Simulation summary

According to r²SCAN with HSE06 band edges, Al$_\text{Sn}$ in SnSrF$_{6}$ (space group Fm-3m) (remark: further charges may be stable) has a zero-phonon energy for electron capture at a centre of charge 0 of 4.01 eV, a relaxation energy for electron capture in charge state 0 of 2.64 eV, a mean phonon energy ħω for electron capture at q = 0 of 57 meV, a lower bound on the Huang–Rhys factor S for electron capture in charge state 0 of 46.2, a classical electron capture barrier ΔE$_{b}$ (initial charge 0) of 0.18 eV and a peak emission energy E$_{em}$ for electron capture at charge 0 (if radiative) of 1.38 eV.
At the DFT (r2SCAN) level, Fe$_{8}$Tc(111) surface (space group Fmmm) shows a WF of 4.12 eV.